Crystal & Symmetry & Functional & Unit cell volume (4 atoms) [Å³] \\
\hline
tetragonal intermetallic NiPtAl2 & P4/mmm & PET-OMAD-S (machine-learned potential) & 52.54 \\